Calculated properties

Compound	Space group	Method	Heat capacity at constant pressure at 300 K by a learned potential [J/(mol K)]
TaSiSb	P4/nmm	PET-OMAD, quasi-harmonic to first order, at constant pressure (on a structure that the potential relaxed and DFT didn't)	69.3
Mg2ZrNi9B6	C222	a learned potential, quasi-harmonic to first order, at constant pressure, on a structure that the potential relaxed and DFT didn't	369